First-principles data

hexagonal Cs$_{3}$FeO$_{3}$ [P$\bar{6}$2m] by r²SCAN -> largest local moment 3.40 μ_B, magnetization 0.34 T
triclinic CoNbCl$_{6}$ [P1] by r2SCAN+U+rVV10 (remark: the magnetic order is undecided) -> magnetization M 0.25 μ_B/atom